DFT results

When cubic NiPd3Cu4 (Im-3m) is calculated with r²SCAN, the total magnetic moment is 0.83 μB/formula unit.
We ran r²SCAN on Mn6BP (C2) and found that its total magnetic moment is 0.00 μB/formula unit.
When tetragonal Ba2RuPbO6 (P4/mmm) is calculated with GGA-PBE (remark: another spin order may be lower), the total magnetic moment is 2.76 μB/formula unit.
We ran r²SCAN on tetragonal LaRh2H4 (I4_1/a) and found that its total magnetic moment is 0.00 μB/formula unit.
When tetragonal Sr2TiMoO6 (I4/m) is calculated with HSE (remark: other calculations of this phase find no net moment), the total magnetic moment is 1.99 μB/formula unit.
When Ir2RhSi (I4/mcm) is calculated with GGA-PBE, the total magnetic moment is 0.00 μB/formula unit.
We ran r2SCAN+U on gamma-lithium iron(III) oxide (I4_1/amd) and found that its total magnetic moment is 0.00 μB/formula unit.
We ran r2SCAN+U on cubic NiPtF6 (Fm-3m) and found that its total magnetic moment is 0.00 μB/formula unit.